* diamond cubic Si (Fd-3m), Al on Si's site next to interstitial C: DFT-HSE06 (remark: Al_Si–C_i(+1) can rearrange into a lower defect; Al_Si–C_i can rearrange into a lower defect) donor level (+/0) above E_v 0.36 eV, donor level (+/0) below E_c 0.79 eV
* GaAs, gallium on the arsenic site adjacent to arsenic on the gallium site: DFT-HSE06 donor level (+/0) above E_v 0.14 eV, donor level (+/0) below E_c 1.21 eV, transition level (0/2-) above E_v 1.11 eV, transition level (0/2-) below E_c 0.24 eV
* alpha-ZnSO4, zinc vacancy: r²SCAN with HSE06 band edges (remark: By its imaginary polar vibration the perfect crystal would distort at 0 K, and these numbers are for the undistorted form) double acceptor level (-/2-) above E_v 1.93 eV, double acceptor level (-/2-) below E_c 4.30 eV
* LiTlS (P4/nmm), Pb on Tl's site: r²SCAN+rVV10 with HSE06 band edges donor level (+/0) above E_v 1.51 eV, donor level (+/0) below E_c 0.00 eV
* ordered CuAlSe0.5S1.5 (C2), chromium atom occupying a copper lattice site: DD-RSH-CAM double donor level (2+/+) above E_v 0.93 eV, double donor level (2+/+) below E_c 2.68 eV, donor level (+/0) above E_v 1.79 eV, donor level (+/0) below E_c 1.82 eV, acceptor level (0/-) above E_v 3.52 eV
* 2H-WSe2 (P63/mmc), Cl on Se's site next to a vacancy of W: DFT-r2SCAN (remark: Cl_Se–v_W(-3) may not be converged; at or just beyond a band edge in HSE06) triple acceptor level (2-/3-) above E_v 1.24 eV
* BiSb3O9 (P21/m), interstitial H: DD-RSH-CAM (remark: further charges may be stable) donor level (+/0) above E_v 4.71 eV, donor level (+/0) below E_c 0.05 eV
* ordered In0.25Ga0.75N (P3m1), gallium interstitial: r²SCAN with HSE06 band edges (remark: further charges may be stable) transition level (3+/+) above E_v 1.62 eV, transition level (3+/+) below E_c 0.24 eV
* HfInCuS4 (Imma), hydrogen in an interstitial position: DFT-HSE06 (remark: further charges may be stable) transition level (+/-) above E_v 1.19 eV, transition level (+/-) below E_c 0.11 eV
* Pd3Rb2Se4 (Fddd), selenium vacancy: DFT-HSE06 (remark: further charges may be stable) donor level (+/0) above E_v 0.12 eV, donor level (+/0) below E_c 1.50 eV
* Si2N2O (Cmc21), boron atom occupying a silicon lattice site adjacent to a boron atom occupying a silicon lattice site: PBE0 (remark: the host may rearrange around B_Si–B_Si(0)) acceptor level (0/-) above E_v 2.15 eV
* InSiO3 (P-31m), indium vacancy: r²SCAN with HSE06 band edges acceptor level (0/-) above E_v 1.78 eV, acceptor level (0/-) below E_c 2.57 eV, double acceptor level (-/2-) above E_v 2.13 eV, double acceptor level (-/2-) below E_c 2.22 eV, triple acceptor level (2-/3-) above E_v 3.34 eV, triple acceptor level (2-/3-) below E_c 1.01 eV
* wolframite-type TaGaO4, tantalum on the gallium site: DD-RSH-CAM double donor level (2+/+) above E_v 5.00 eV, double donor level (2+/+) below E_c 1.35 eV, donor level (+/0) above E_v 5.53 eV, donor level (+/0) below E_c 0.82 eV, acceptor level (0/-) above E_v 5.79 eV, acceptor level (0/-) below E_c 0.56 eV
* TaAgO3 (R-3c), vanadium atom occupying a tantalum lattice site: DD-RSH-CAM (remark: further charges may be stable) triple acceptor level (2-/3-) above E_v 3.94 eV
* Ca5(BO3)3F (Cm), B vacancy: DFT-HSE06 (remark: further charges may be stable) double donor level (2+/+) above E_v 0.55 eV, double donor level (2+/+) below E_c 5.49 eV, transition level (+/-) above E_v 2.14 eV, transition level (+/-) below E_c 3.90 eV, transition level (-/3-) above E_v 4.02 eV, transition level (-/3-) below E_c 2.02 eV
* HfZrO4 (Pc), C on O's site next to La on Zr's site, an ordered alloy: PBE0 (remark: the host may rearrange around C_O–La_Zr(+3)) transition level (3+/+) above E_v 3.30 eV